Computed values

Formula & Symmetry & Case & Method & Result \\
\hline
SrPd$_{2}$Ge$_{2}$ & I4/mmm & u: 1.0, j: 0.12, double counting: fixed, bands: r2scan, kelvin: 600 & r²SCAN+DMFT at 600 K with U = 1 eV, J = 0.12 eV and a fixed double counting & DMFT magnetic-ion character of the band-edge states (lesser of the two edge values, 0 if there is no gap or a broad band defines it) 0.00 % \\
CoBi3 & P-3m1 & double counting: fixed, bands: r2scan, kelvin: 600 & r²SCAN+DMFT at 600 K with a fixed double counting & DMFT magnetic-ion character of the band-edge states (lesser of the two edge values, 0 if there is no gap or a broad band defines it) 0.00 % \\
FeCoGe₄ & P4/nbm & double counting: fixed, kelvin: 600 & r²SCAN+DMFT at 600 K with a fixed double counting & DMFT magnetic-ion character of the band-edge states (lesser of the two edge values, 0 if there is no gap or a broad band defines it) 0.00 % \\
ThFeCH & P42/mmc & j: 0.41, double counting: fixed, bands: r2scan, kelvin: 600 & r²SCAN+DMFT at 600 K with J = 0.41 eV and a fixed double counting & DMFT magnetic-ion character of the band-edge states (lesser of the two edge values, 0 if there is no gap or a broad band defines it) 0.00 % \\
CrZr$_{4}$O$_{8}$ & P2$_{1}$2$_{1}$2 & double counting: following, bands: pbesol, kelvin: 600 & PBEsol+DMFT at 600 K & DMFT magnetic-ion character of the band-edge states (lesser of the two edge values, 0 if there is no gap or a broad band defines it) 0.00 % \\
TiMoGe & Pnma & double counting: fixed, bands: pbesol, kelvin: 600 & PBEsol+DMFT at 600 K with a fixed double counting & DMFT magnetic-ion character of the band-edge states (lesser of the two edge values, 0 if there is no gap or a broad band defines it) 0.00 % \\
Nb7Mn4Pd2 & C2/m & double counting: fixed, bands: r2scan, kelvin: 600 & r²SCAN+DMFT at 600 K with a fixed double counting & DMFT magnetic-ion character of the band-edge states (lesser of the two edge values, 0 if there is no gap or a broad band defines it) 0.00 % \\
KSr$_{5}$Ti$_{4}$TaVN$_{12}$ & P4mm & double counting: fixed, bands: r2scan, kelvin: 600 & r²SCAN+DMFT at 600 K with a fixed double counting & DMFT magnetic-ion character of the band-edge states (lesser of the two edge values, 0 if there is no gap or a broad band defines it) 0.00 % \\
FePd$_{2}$Ag & P4/mmm & double counting: fixed, bands: r2scan, kelvin: 600 & r²SCAN+DMFT at 600 K with a fixed double counting & DMFT magnetic-ion character of the band-edge states (lesser of the two edge values, 0 if there is no gap or a broad band defines it) 0.00 %; DMFT average long-lived local moment per Fe atom 2.99 Bohr magnetons \\
Mn3N & P6322 & - & r²SCAN+DMFT at 600 K with a fixed double counting & DMFT magnetic-ion character of the band-edge states (lesser of the two edge values, 0 if there is no gap or a broad band defines it) 0.00 % \\
ThCr2Si2-type BaCo$_{2}$As$_{2}$ & - & double counting: fixed, bands: r2scan, kelvin: 600 & r²SCAN+DMFT at 600 K with a fixed double counting & DMFT magnetic-ion character of the band-edge states (lesser of the two edge values, 0 if there is no gap or a broad band defines it) 0.00 % \\
Nb$_{3}$Mn$_{3}$GeSiB & P-6 & double counting: fixed, bands: pbesol, kelvin: 600 & PBEsol+DMFT at 600 K with a fixed double counting & DMFT magnetic-ion character of the band-edge states (lesser of the two edge values, 0 if there is no gap or a broad band defines it) 0.00 % \\
Fe$_{9}$ZnGe$_{2}$ & I4/mmm & - & PBEsol+DMFT at 600 K with a fixed double counting & DMFT magnetic-ion character of the band-edge states (lesser of the two edge values, 0 if there is no gap or a broad band defines it) 0.00 %; DMFT average long-lived local moment per Fe atom 1.61 Bohr magnetons \\
NiPd6Se4 & P21212 & double counting: fixed, bands: pbesol, kelvin: 600 & PBEsol+DMFT at 600 K with a fixed double counting & DMFT magnetic-ion character of the band-edge states (lesser of the two edge values, 0 if there is no gap or a broad band defines it) 0.00 % \\
Ca$_{2}$Re$_{2}$O$_{7}$ & Cmc2$_{1}$ & double counting: following, kelvin: 600 & r²SCAN+DMFT at 600 K & DMFT magnetic-ion character of the band-edge states (lesser of the two edge values, 0 if there is no gap or a broad band defines it) 0.00 % \\
tetragonal iron hemiboride & I4/mcm & - & r²SCAN+DMFT at 600 K with a fixed double counting & DMFT magnetic-ion character of the band-edge states (lesser of the two edge values, 0 if there is no gap or a broad band defines it) 0.00 % \\
KMn$_{2}$N$_{2}$ & I4/mmm & double counting: following, kelvin: 600 & r²SCAN+DMFT at 600 K & DMFT magnetic-ion character of the band-edge states (lesser of the two edge values, 0 if there is no gap or a broad band defines it) 0.00 % \\
Lu$_{2}$Ta$_{5}$V$_{3}$Fe$_{20}$ & I-4m2 & u: 6.6, double counting: fixed, bands: pbesol, kelvin: 600 & PBEsol+DMFT at 600 K with U = 6.6 eV and a fixed double counting & DMFT magnetic-ion character of the band-edge states (lesser of the two edge values, 0 if there is no gap or a broad band defines it) 0.00 % \\
monoclinic Cr5Te8 & C2/m & - & PBEsol+DMFT at 600 K with a fixed double counting & DMFT magnetic-ion character of the band-edge states (lesser of the two edge values, 0 if there is no gap or a broad band defines it) 0.00 % \\
kotulskite (palladium monotelluride) & P6$_{3}$/mmc & double counting: fixed, bands: pbesol, kelvin: 600 & PBEsol+DMFT at 600 K with a fixed double counting & DMFT magnetic-ion character of the band-edge states (lesser of the two edge values, 0 if there is no gap or a broad band defines it) 0.00 % \\
Fe$_{2}$NbN$_{2}$ & P-3 & double counting: fixed, bands: r2scan, kelvin: 600 & r²SCAN+DMFT at 600 K with a fixed double counting & DMFT magnetic-ion character of the band-edge states (lesser of the two edge values, 0 if there is no gap or a broad band defines it) 0.00 % \\
Ca$_{5}$LaCo$_{6}$N$_{6}$ & P2$_{1}$/m & - & r²SCAN+DMFT at 600 K with a fixed double counting & DMFT magnetic-ion character of the band-edge states (lesser of the two edge values, 0 if there is no gap or a broad band defines it) 0.00 % \\
Ni$_{3}$PdH & Pm-3m & double counting: fixed, kelvin: 600 & PBEsol+DMFT at 600 K with a fixed double counting & DMFT magnetic-ion character of the band-edge states (lesser of the two edge values, 0 if there is no gap or a broad band defines it) 0.00 % \\
Zr$_{8}$CoPd$_{8}$Pb$_{7}$Bi & R3m & double counting: fixed, bands: r2scan, kelvin: 600 & r²SCAN+DMFT at 600 K with a fixed double counting & DMFT magnetic-ion character of the band-edge states (lesser of the two edge values, 0 if there is no gap or a broad band defines it) 0.00 % \\
Ba$_{6}$Nb$_{3}$Mo$_{4}$O$_{21}$ & R-3 & double counting: following, bands: r2scan, kelvin: 600 & r²SCAN+DMFT at 600 K & DMFT magnetic-ion character of the band-edge states (lesser of the two edge values, 0 if there is no gap or a broad band defines it) 0.00 % \\
ScZrMn$_{3}$Co & Cm & double counting: fixed, bands: pbesol, kelvin: 600 & PBEsol+DMFT at 600 K with a fixed double counting & DMFT magnetic-ion character of the band-edge states (lesser of the two edge values, 0 if there is no gap or a broad band defines it) 0.00 % \\
NiAs-type chromium(II) telluride & - & double counting: fixed, kelvin: 600 & r²SCAN+DMFT at 600 K with a fixed double counting & DMFT magnetic-ion character of the band-edge states (lesser of the two edge values, 0 if there is no gap or a broad band defines it) 0.00 % \\
Mn5ZnGa4 & P4/mmm & - & PBEsol+DMFT at 600 K with a fixed double counting & DMFT magnetic-ion character of the band-edge states (lesser of the two edge values, 0 if there is no gap or a broad band defines it) 0.00 % \\
TiV$_{2}$Mn$_{4}$Ga & I4/mmm & double counting: fixed, kelvin: 600 & PBEsol+DMFT at 600 K with a fixed double counting & DMFT magnetic-ion character of the band-edge states (lesser of the two edge values, 0 if there is no gap or a broad band defines it) 0.00 % \\
NiRuCl$_{6}$ & R-3 & u: 6.5, double counting: following, kelvin: 600 & PBEsol+DMFT at 600 K with U = 6.5 eV & DMFT magnetic-ion character of the band-edge states (lesser of the two edge values, 0 if there is no gap or a broad band defines it) 60 % \\
NiSc2Ti3N6 & C2/m & double counting: fixed, bands: pbesol, kelvin: 600 & PBEsol+DMFT at 600 K with a fixed double counting & DMFT magnetic-ion character of the band-edge states (lesser of the two edge values, 0 if there is no gap or a broad band defines it) 0.00 % \\
Li$_{2}$VN$_{2}$ & P4$_{2}$/nmc & double counting: fixed, bands: pbesol, kelvin: 600 & PBEsol+DMFT at 600 K with a fixed double counting & DMFT magnetic-ion character of the band-edge states (lesser of the two edge values, 0 if there is no gap or a broad band defines it) 0.00 % \\